Calculated properties

Q: What does r2SCAN give for In2Zn4Ca3 [C2/m]?
A: The In-site V_zz is 16.0 ×10²¹ V/m², the EFG asymmetry parameter η at the In site is 0.17, the unsigned quadrupole coupling constant (QCC) of In is 298 MHz and the position of the highest-frequency peak in the indium NQR spectrum is 49.5 MHz.

Q: What does r2SCAN+rVV10 give for La6Ga2ON [Fm-3m]?
A: The La-site V_zz is -20.2 ×10²¹ V/m², the EFG asymmetry parameter η at the La site is 0.00, the unsigned quadrupole coupling constant (QCC) of La is 100 MHz, the position of the highest-frequency peak in the lanthanum NQR spectrum is 21.5 MHz, the Ga-site V_zz is 0.00 ×10²¹ V/m² and the O-site V_zz is 0.00 ×10²¹ V/m².

Q: What does r2SCAN+rVV10 give for Cu2LiFrCl4 [I222]?
A: The Cu-site V_zz is -8.30 ×10²¹ V/m², the EFG asymmetry parameter η at the Cu site is 0.07, the unsigned quadrupole coupling constant (QCC) of Cu is 44.2 MHz, the position of the highest-frequency peak in the copper NQR spectrum is 22.1 MHz, the Cl-site V_zz is 9.59 ×10²¹ V/m² and the EFG asymmetry parameter η at the Cl site is 0.25.

Q: What does r2SCAN give for K2UOs3O12 [C2]?
A: The K-site V_zz is -0.97 ×10²¹ V/m², the EFG asymmetry parameter η at the K site is 0.65, the unsigned quadrupole coupling constant (QCC) of K is 1.42 MHz and the position of the highest-frequency peak in the potassium NQR spectrum is 0.756 MHz.

Q: What does r2SCAN give for Li3Mn2TiSe6 [C2/m]?
A: The Mn-site V_zz is -0.04 ×10²¹ V/m², the EFG asymmetry parameter η at the Mn site is 0.79, the unsigned quadrupole coupling constant (QCC) of Mn is 0.343 MHz, the position of the highest-frequency peak in the manganese NQR spectrum is 0.094 MHz, the Ti-site V_zz is -0.40 ×10²¹ V/m² and the EFG asymmetry parameter η at the Ti site is 0.72.

Q: What does r2SCAN give for Nb3Cr8Al [R3m]?
A: The Al-site V_zz is -0.16 ×10²¹ V/m², the EFG asymmetry parameter η at the Al site is 0.00, the unsigned quadrupole coupling constant (QCC) of Al is 0.577 MHz and the position of the highest-frequency peak in the aluminum NQR spectrum is 0.173 MHz.

Q: What does r2SCAN+U give for NiAgF6 [P21/c]?
A: The Ag-site V_zz is -8.65 ×10²¹ V/m², the EFG asymmetry parameter η at the Ag site is 0.08, the Ni-site V_zz is -11.4 ×10²¹ V/m², the EFG asymmetry parameter η at the Ni site is 0.08, the unsigned quadrupole coupling constant (QCC) of Ni is 44.5 MHz and the position of the highest-frequency peak in the nickel NQR spectrum is 22.3 MHz.

Q: What does r2SCAN give for Rb2TbGaSi4O12 [C2/c]?
A: The Ga-site V_zz is 2.94 ×10²¹ V/m², the EFG asymmetry parameter η at the Ga site is 0.38, the unsigned quadrupole coupling constant (QCC) of Ga is 12.2 MHz and the position of the highest-frequency peak in the gallium NQR spectrum is 6.23 MHz.